Simulation summary

Q: What does r2SCAN+U give for Y3MnO6 (Cmc21)?
A: The average on-site IFC (Y) is 239 N/m, the average on-site IFC (Mn) is 261 N/m and the average on-site IFC (O) is 171 N/m.

Q: What does r2SCAN+rVV10 with HSE06 band edges give for Ca₂PI (0001) deposited on Ge₂Sb₂Te₅ (0001)?
A: The valence band discontinuity ΔEv (positive if higher in Ca₂PI) is -0.81 eV and the conduction band discontinuity ΔEc (positive if higher in Ca₂PI) is 1.18 eV.

Q: What does r2SCAN+rVV10 give for InZnCsAs₂ (C2/m)?
A: The formation energy relative to the convex hull is 3 meV atom⁻¹, the cohesive energy is 2.73 eV atom⁻¹ and the density is 5.11 g/cm³.

Q: What does r2SCAN+rVV10 give for C₁₄H₁₉NO₅ (P1̄)?
A: The 2p orbital population per C atom (occupied states) is 2.7, the occupied C 2p band centre relative to the VBM is -4.55 eV, the 1s orbital population per H atom (occupied states) is 0.7, the occupied H 1s band centre relative to the VBM is -4.86 eV, the 2p orbital population per O atom (occupied states) is 4.5 and the occupied O 2p band centre relative to the VBM is -3.43 eV.

Q: What does r2SCAN+rVV10 give for AlNa₄NH₄ (P3m1)?
A: The formation enthalpy is -0.50 eV atom⁻¹.

Task: estimate the RPA@r2SCAN result for SrO2 (Immm).
Answer: relative energy vs. the C2/c polymorph 8.28 meV atom⁻¹

Q: What does r2SCAN+rVV10 give for AgCeSrSe₂S (Cmcm)?
A: The principal component of the electric field gradient at the selenium site is 11.8 ×10²¹ V/m², the asymmetry parameter of the electric field gradient at Se is 0.07, the principal component of the electric field gradient at the sulfur site is -5.05 ×10²¹ V/m², the asymmetry parameter of the electric field gradient at S is 0.94, the S quadrupolar coupling constant CQ (absolute value) is 8.47 MHz and the position of the highest-frequency peak in the sulfur NQR spectrum is 4.82 MHz.

Task: estimate the r2SCAN+rVV10 result for InBi₂K₃S₆ (C2/m).
Answer: formation enthalpy -1.01 eV atom⁻¹